Computed values

compound & symmetry & theory & spin contribution to the total magnetic moment with SOC [μB per formula unit] \\
\hline
Hf2NiCu3 & P4mm & DFT-r2SCAN & 0.31 \\